Calculated properties

With r2SCAN, we obtain for Cu3Zn2O5 (space group C2) a unit cell volume (Z = 16) of 1798 Å³. Calculations on Mo3Pt (space group No. 221) with PBEsol yield a cell volume (4 atoms) of 60.47 Å³. With PET-OMat-S (machine-learned potential), we obtain for HfNb3N4 (space group C2/m) a unit cell volume (Z = 4) of 355.5 Å³. With PBEsol, we obtain for Sc3AlN4 (space group No. 221) a unit cell volume of 84.87 Å³ and a number of formula units Z of 1. Calculations on Mn2SeTe (space group No. 160) with PBEsol (remark: not the ground state) yield a unit cell volume (hexagonal axes) of 324.2 Å³ and a number of formula units Z of 3. Calculations on Au2Al (space group No. 36) with r2SCAN yield a unit cell volume (Z = 8) of 402.7 Å³. Calculations on MgGe(BO3)2 (space group R-3) with HSE06 yield a unit cell volume (hexagonal axes) of 261.0 Å³ and a number of formula units Z of 3. Calculations on VCr2C2 (space group No. 63) with r2SCAN yield a unit-cell volume of 192.4 Å³, a number of formula units Z of 4 and a volume per atom of 9.620 Å³. With r2SCAN, we obtain for In3TaTe4 (space group No. 217) a unit cell volume (16 atoms) of 572.0 Å³ and a volume per atom of 35.75 Å³. With r2SCAN+rVV10, we obtain for La7C2Bi3 (space group Cmmm) a unit cell volume (Z = 2) of 694.1 Å³ and a volume per atom of 28.92 Å³. With r2SCAN, we obtain for NbRu2Be (space group No. 225) a unit cell volume of 216.2 Å³ and a number of atoms in the cell of 16. Calculations on RuZrN2 (space group P-6m2) with r2SCAN yield a volume of the conventional unit cell of 44.30 Å³ and a number of formula units Z of 1. Calculations on Ga2AlN3 (space group No. 156) with PET-MAD-S 1.6+D3(BJ) (machine-learned potential) yield a volume of the unit cell of 65.77 Å³ and a number of formula units Z of 1. With r2SCAN, we obtain for TiMnRhAl (space group I-4m2) a cell volume of 114.7 Å³ and a number of formula units Z of 2. Calculations on MoSnTe4 (space group No. 187) with rev-vdW-DF2 yield a unit cell volume of 168.0 Å³ and a number of formula units Z of 1. With MACE-MPA-0 (machine-learned potential), we obtain for Ge (space group No. 166) (remark: doubtful) a unit-cell volume (hexagonal axes) of 59.79 Å³, a number of atoms in the cell of 3 and a volume per atom of 19.93 Å³.